Q: What does r2SCAN+U, at the ground state's structure give for LaLuO3 (space group Ibca)?
A: The predicted Ce³⁺ 5d level position below the host CBM is 0.28 eV.

Task: estimate the r2SCAN+U, at the ground state's structure result for Y4Al2O9 (space group P21/c).
Answer: predicted Ce³⁺ 5d level position below the host CBM 0.34 eV

Q: What does r2SCAN+U, at the ground state's structure give for CaY4Mg3Al4Hf4O24 (space group I-4)?
A: The predicted Ce³⁺ 5d level position below the host CBM is 0.80 eV.